Task: estimate the r²SCAN+rVV10 with HSE06 band edges result for BeSe (110)/AlN (10-10), coincidence cell 2.
Answer: valence band offset Ev(film) − Ev(substrate) 1.51 eV and conduction band offset Ec(film) − Ec(substrate) -0.794 eV

Task: estimate the r²SCAN+rVV10 with HSE06 band edges result for Ba2MgWO6 (110)/cubic La2O3 (110).
Answer: valence band offset Ev(film) − Ev(substrate) -0.76 eV and conduction band offset Ec(film) − Ec(substrate) -1.38 eV